First-principles data

Calculations on Ho₃O₇Re [C222₁, #20] with DFT (r2SCAN) yield a Néel temperature excluding 4f moments of 56 K, a spin-wave bandwidth of 39 meV and a lowest magnon propagation speed of 6.1 km s⁻¹.